Simulation summary

With r2SCAN, we obtain for tetragonal TlPbBr3 [I4/mcm] a hole mass (harmonic mean over directions) of 0.275 m_e and an energy relative to the Pnma structure of 51.15 meV/atom.